- monoclinic potassium europium palladium oxide (KEuPdO₃) (C2/m, monoclinic): r2SCAN meta-GGA (remark: doubtful: it includes the strain energy of another functional's geometry) formation energy -1.99 eV/atom
- orthorhombic HfTiNb₆ intermetallic (Cmmm, orthorhombic): HSE06 hybrid DFT formation energy 0.10 eV/atom
- orthorhombic silver aluminum selenide (AgAlSe₂) (Amm2, orthorhombic): AM05 (remark: doubtful: it includes the strain energy of another functional's geometry) formation energy -0.39 eV/atom
- ScMnPt2 (Pmmm): r2SCAN meta-GGA formation energy -1.02 eV/atom
- orthorhombic vanadium phosphide (V₄P₃) (Cmcm, orthorhombic): r2SCAN meta-GGA formation energy -0.94 eV/atom
- orthorhombic zirconium iron aluminum boride (Zr₂Fe₅AlB₂) (Pbam, orthorhombic): r2SCAN meta-GGA formation energy -0.28 eV/atom
- C14 TbMg₂: r2SCAN meta-GGA formation energy -0.10 eV/atom
- Ti4Al3 (P6/mmm): vdW-DF-C09 (remark: doubtful: it includes the strain energy of another functional's geometry) formation energy -0.35 eV/atom